Computed values

crystal; space group; method; result
Rb3Ce2BiSe6; C2/m; r2SCAN+rVV10; "elastic constant (C11) 69.9 GPa; elastic constant (C12) 21.1 GPa; elastic constant (C13) 24.2 GPa; elastic constant (C22) 69.9 GPa; elastic constant (C23) 24.2 GPa; elastic constant (C33) 57.6 GPa"
ordered HfSe1.5S1.5; Pm; r2SCAN+rVV10; elastic constant (C46) 1.4 GPa
C14H20O4; P-1; r2SCAN+rVV10; "elastic constant (C24) 0.4 GPa; elastic constant (C25) 0.0 GPa; elastic constant (C26) -4.0 GPa; elastic constant (C34) -0.7 GPa; elastic constant (C35) -1.2 GPa; elastic constant (C36) 2.9 GPa"
Ag2PdSnF8; P-1; r2SCAN; "elastic constant (C24) -0.9 GPa; elastic constant (C25) 0.8 GPa; elastic constant (C26) -8.1 GPa; elastic constant (C34) 0.4 GPa; elastic constant (C35) -1.5 GPa; elastic constant (C36) -6.9 GPa"